Calculated properties

barium lanthanum yttrium sulfide (Ba<sub>3</sub>LaYS<sub>6</sub>) (R-3c) was studied in r2SCAN+rVV10 shifted to the HSE06 gap, where its E<sub>onset</sub> (direct absorption, α = 1/μm) equals 3.15 eV, its calculated absorption onset relative to the band gap equals 0.03 eV, its E<sub>onset</sub> (direct absorption, α = 10/μm) equals 3.33 eV, its coefficient of direct absorption for 589 nm light equals 0.00 per μm and its ideal solar cell efficiency for a 0.5 μm thick absorber with direct absorption only equals 3.0 %.

orthorhombic FeGaO3 (Pna21) was studied in r2SCAN+U shifted to the HSE06 gap, where its E<sub>onset</sub> (direct absorption, α = 1/μm) equals 3.94 eV, its calculated absorption onset relative to the band gap equals 0.29 eV, its E<sub>onset</sub> (direct absorption, α = 10/μm) equals 4.08 eV, its coefficient of direct absorption for 589 nm light equals 0.00 per μm and its ideal solar cell efficiency for a 0.5 μm thick absorber with direct absorption only equals 0.1 %.

Within r2SCAN shifted to the HSE06 gap, Sm3DyO6 (R-3) (remark: 4f levels left out) is found to have an E<sub>onset</sub> (direct absorption, α = 1/μm) of 5.57 eV, a calculated absorption onset relative to the band gap of 0.08 eV, an E<sub>onset</sub> (direct absorption, α = 10/μm) of 6.44 eV, a coefficient of direct absorption for 589 nm light of 0.00 per μm and an ideal solar cell efficiency for a 0.5 μm thick absorber with direct absorption only of 0.0 %.

zinc aluminum sulfide (Zn<sub>3</sub>Al<sub>2</sub>S<sub>6</sub>) (R3) was studied in r2SCAN shifted to the HSE06 gap, where its E<sub>onset</sub> (direct absorption, α = 1/μm) equals 3.97 eV, its calculated absorption onset relative to the band gap equals 0.20 eV, its E<sub>onset</sub> (direct absorption, α = 10/μm) equals 4.88 eV, its coefficient of direct absorption for 589 nm light equals 0.00 per μm and its ideal solar cell efficiency for a 0.5 μm thick absorber with direct absorption only equals 0.1 %.

Cs<sub>6</sub>Ho<sub>21</sub>S<sub>34</sub>Cl (C2/m) was studied in r2SCAN+rVV10 shifted to the HSE06 gap (remark: 4f levels left out), where its E<sub>onset</sub> (direct absorption, α = 1/μm) equals 3.21 eV, its calculated absorption onset relative to the band gap equals 0.45 eV, its E<sub>onset</sub> (direct absorption, α = 10/μm) equals 3.66 eV, its coefficient of direct absorption for 589 nm light equals 0.00 per μm and its ideal solar cell efficiency for a 0.5 μm thick absorber with direct absorption only equals 2.9 %.

CoP<sub>4</sub>O<sub>11</sub> (P2<sub>1</sub>/c) was studied in r2SCAN+U shifted to the HSE06 gap, where its E<sub>onset</sub> (direct absorption, α = 1/μm) equals 6.66 eV, its calculated absorption onset relative to the band gap equals 1.71 eV, its E<sub>onset</sub> (direct absorption, α = 10/μm) equals 8.16 eV, its coefficient of direct absorption for 589 nm light equals 0.00 per μm and its ideal solar cell efficiency for a 0.5 μm thick absorber with direct absorption only equals 0.0 %.

low-temperature La<sub>2</sub>WO<sub>6</sub> was studied in r2SCAN shifted to the HSE06 gap, where its E<sub>onset</sub> (direct absorption, α = 1/μm) equals 4.84 eV, its calculated absorption onset relative to the band gap equals 0.07 eV, its E<sub>onset</sub> (direct absorption, α = 10/μm) equals 5.01 eV, its coefficient of direct absorption for 589 nm light equals 0.00 per μm and its ideal solar cell efficiency for a 0.5 μm thick absorber with direct absorption only equals 0.0 %.

Within r2SCAN shifted to the HSE06 gap+SOC, Cs<sub>2</sub>PaOI<sub>5</sub> (I4mm) is found to have an E<sub>onset</sub> (direct absorption, α = 1/μm) of 3.18 eV, a calculated absorption onset relative to the band gap of 0.16 eV, an E<sub>onset</sub> (direct absorption, α = 10/μm) of 3.85 eV, a coefficient of direct absorption for 589 nm light of 0.00 per μm and an ideal solar cell efficiency for a 0.5 μm thick absorber with direct absorption only of 2.9 %.

Within r2SCAN+U+rVV10 shifted to the HSE06 gap, C<sub>3</sub>H<sub>4</sub>FeO<sub>5</sub> (Pc) is found to have an E<sub>onset</sub> (direct absorption, α = 1/μm) of 2.93 eV, a calculated absorption onset relative to the band gap of 0.00 eV, an E<sub>onset</sub> (direct absorption, α = 10/μm) of 5.84 eV, a coefficient of direct absorption for 589 nm light of 0.00 per μm and an ideal solar cell efficiency for a 0.5 μm thick absorber with direct absorption only of 3.5 %.

Within r2SCAN shifted to the HSE06 gap, sodium lithium lead fluoride (NaLi<sub>2</sub>PbF<sub>8</sub>) (P2/m) is found to have an E<sub>onset</sub> (direct absorption, α = 1/μm) of 3.63 eV, a calculated absorption onset relative to the band gap of 0.01 eV and a coefficient of direct absorption for 589 nm light of 0.00 per μm.

C<sub>20</sub>H<sub>28</sub>CoN<sub>4</sub>O<sub>12</sub> (P-1) was studied in r2SCAN+rVV10 shifted to the HSE06 gap, where its E<sub>onset</sub> (direct absorption, α = 1/μm) equals 3.96 eV, its calculated absorption onset relative to the band gap equals 0.20 eV, its E<sub>onset</sub> (direct absorption, α = 10/μm) equals 4.02 eV, its coefficient of direct absorption for 589 nm light equals 0.00 per μm and its ideal solar cell efficiency for a 0.5 μm thick absorber with direct absorption only equals 0.1 %.

wadeite-type K<sub>2</sub>HfSi<sub>3</sub>O<sub>9</sub> was studied in r2SCAN shifted to the HSE06 gap, where its E<sub>onset</sub> (direct absorption, α = 1/μm) equals 7.54 eV, its calculated absorption onset relative to the band gap equals 0.87 eV, its E<sub>onset</sub> (direct absorption, α = 10/μm) equals 7.79 eV, its coefficient of direct absorption for 589 nm light equals 0.00 per μm and its ideal solar cell efficiency for a 0.5 μm thick absorber with direct absorption only equals 0.0 %.

LiCaNb2O6F (I-4m2) was studied in r2SCAN shifted to the HSE06 gap, where its E<sub>onset</sub> (direct absorption, α = 1/μm) equals 4.16 eV, its calculated absorption onset relative to the band gap equals 0.75 eV, its E<sub>onset</sub> (direct absorption, α = 10/μm) equals 5.08 eV, its coefficient of direct absorption for 589 nm light equals 0.00 per μm and its ideal solar cell efficiency for a 0.5 μm thick absorber with direct absorption only equals 0.0 %.

Li2ZrCl6 (P-31c) was studied in r2SCAN+rVV10 shifted to the HSE06 gap, where its E<sub>onset</sub> (direct absorption, α = 1/μm) equals 4.94 eV, its calculated absorption onset relative to the band gap equals 0.11 eV, its E<sub>onset</sub> (direct absorption, α = 10/μm) equals 5.10 eV, its coefficient of direct absorption for 589 nm light equals 0.00 per μm and its ideal solar cell efficiency for a 0.5 μm thick absorber with direct absorption only equals 0.0 %.

Within r2SCAN shifted to the HSE06 gap, CaSc2ZrO6 (R3) is found to have an E<sub>onset</sub> (direct absorption, α = 1/μm) of 6.19 eV, a calculated absorption onset relative to the band gap of 0.06 eV, an E<sub>onset</sub> (direct absorption, α = 10/μm) of 6.24 eV, a coefficient of direct absorption for 589 nm light of 0.00 per μm and an ideal solar cell efficiency for a 0.5 μm thick absorber with direct absorption only of 0.0 %.

Within r2SCAN shifted to the HSE06 gap, Rb<sub>2</sub>Eu(CO<sub>3</sub>)<sub>2</sub> (R-3m) is found to have an E<sub>onset</sub> (direct absorption, α = 1/μm) of 3.10 eV, a calculated absorption onset relative to the band gap of 0.34 eV, an E<sub>onset</sub> (direct absorption, α = 10/μm) of 4.06 eV, a coefficient of direct absorption for 589 nm light of 0.00 per μm and an ideal solar cell efficiency for a 0.5 μm thick absorber with direct absorption only of 3.5 %.

β-CuI (P6<sub>3</sub>mc) was studied in r2SCAN+rVV10 shifted to the HSE06 gap, where its E<sub>onset</sub> (direct absorption, α = 1/μm) equals 2.81 eV, its calculated absorption onset relative to the band gap equals 0.05 eV, its E<sub>onset</sub> (direct absorption, α = 10/μm) equals 4.27 eV, its coefficient of direct absorption for 589 nm light equals 0.00 per μm and its ideal solar cell efficiency for a 0.5 μm thick absorber with direct absorption only equals 6.8 %.

Within r2SCAN+rVV10 shifted to the HSE06 gap, CsKSnF4 (I4mm) is found to have an E<sub>onset</sub> (direct absorption, α = 1/μm) of 4.94 eV, a calculated absorption onset relative to the band gap of 0.28 eV, an E<sub>onset</sub> (direct absorption, α = 10/μm) of 4.98 eV, a coefficient of direct absorption for 589 nm light of 0.00 per μm and an ideal solar cell efficiency for a 0.5 μm thick absorber with direct absorption only of 0.0 %.

gallium plutonium fluoride (GaPuF<sub>6</sub>) (R-3m) was studied in r2SCAN shifted to the HSE06 gap, where its E<sub>onset</sub> (direct absorption, α = 1/μm) equals 3.76 eV, its calculated absorption onset relative to the band gap equals 0.02 eV, its E<sub>onset</sub> (direct absorption, α = 10/μm) equals 7.05 eV, its coefficient of direct absorption for 589 nm light equals 0.00 per μm and its ideal solar cell efficiency for a 0.5 μm thick absorber with direct absorption only equals 0.3 %.

strontium lead hafnium oxide (SrPbHf<sub>2</sub>O<sub>6</sub>) (Imm2) was studied in r2SCAN shifted to the HSE06 gap, where its E<sub>onset</sub> (direct absorption, α = 1/μm) equals 4.83 eV, its calculated absorption onset relative to the band gap equals 0.19 eV, its E<sub>onset</sub> (direct absorption, α = 10/μm) equals 5.02 eV, its coefficient of direct absorption for 589 nm light equals 0.00 per μm and its ideal solar cell efficiency for a 0.5 μm thick absorber with direct absorption only equals 0.0 %.

Within r2SCAN shifted to the HSE06 gap, CsBrF<sub>6</sub> (R-3) is found to have an E<sub>onset</sub> (direct absorption, α = 1/μm) of 5.26 eV, a calculated absorption onset relative to the band gap of 0.00 eV, an E<sub>onset</sub> (direct absorption, α = 10/μm) of 5.28 eV, a coefficient of direct absorption for 589 nm light of 0.00 per μm and an ideal solar cell efficiency for a 0.5 μm thick absorber with direct absorption only of 0.0 %.

K2CuMgCl5 (Cmc21) was studied in r2SCAN+rVV10 shifted to the HSE06 gap, where its E<sub>onset</sub> (direct absorption, α = 1/μm) equals 4.26 eV, its calculated absorption onset relative to the band gap equals 0.33 eV, its E<sub>onset</sub> (direct absorption, α = 10/μm) equals 6.69 eV, its coefficient of direct absorption for 589 nm light equals 0.00 per μm and its ideal solar cell efficiency for a 0.5 μm thick absorber with direct absorption only equals 0.0 %.

Within r2SCAN shifted to the HSE06 gap, Sr5ZrTi4O15 (R-3m) is found to have an E<sub>onset</sub> (direct absorption, α = 1/μm) of 3.93 eV, a calculated absorption onset relative to the band gap of 0.41 eV, an E<sub>onset</sub> (direct absorption, α = 10/μm) of 4.24 eV, a coefficient of direct absorption for 589 nm light of 0.00 per μm and an ideal solar cell efficiency for a 0.5 μm thick absorber with direct absorption only of 0.1 %.

KDyMgCl6 (P-31c) was studied in r2SCAN+rVV10 shifted to the HSE06 gap (remark: 4f levels left out), where its E<sub>onset</sub> (direct absorption, α = 1/μm) equals 6.84 eV, its calculated absorption onset relative to the band gap equals 0.08 eV, its E<sub>onset</sub> (direct absorption, α = 10/μm) equals 6.94 eV, its coefficient of direct absorption for 589 nm light equals 0.00 per μm and its ideal solar cell efficiency for a 0.5 μm thick absorber with direct absorption only equals 0.0 %.